Formula, Symmetry, Functional, Remark, Highest zone-center phonon [cm-1]
PbCd2SSe2, "P3m1, No. 156", MACE-MPA-0 (machine-learned potential), without LO-TO splitting, 214